First-principles data

rev-vdW-DF2 predicts that rock-salt TaC (+1.6% biaxial strain in the (110) plane, other dimensions held) has an average DOS within approximately ±0.2 eV of the Fermi level of 0.323 states/eV per atom, a mean magnitude of the group velocity on the Fermi surface of 9.324 10⁵ m/s, an energy relative to the unstrained structure of 13.38 meV per atom and an average of the two in-plane principal stresses (tension taken as positive) of 11.75 GPa.